First-principles data

HSEsol predicts that a sheet of CoCl2 has a highest spin moment of any atom of 2.670 Bohr magnetons.